tetragonal FeIr2Ta (I-4m2, #119), same cell size and shape as CrFeIr2 by r2SCAN meta-GGA → DOS near E_F (about ±0.2 eV) 0.737 states/eV per atom, Fermi-surface average of v_F 3.108 10⁵ m/s, spin polarization P close to the Fermi level 3.94 %, largest atomic spin magnetic moment 2.671 μB
NbFeP (Pnma) by r2SCAN meta-GGA → niobium 4d occupation number per atom 4.4, E_F-referenced center of mass of the occupied Nb 4d partial DOS -3.36 eV, iron 3d occupation number per atom 7.0, E_F-referenced center of mass of the occupied Fe 3d partial DOS -2.03 eV, phosphorus 3p occupation number per atom 3.6, E_F-referenced center of mass of the occupied P 3p partial DOS -5.61 eV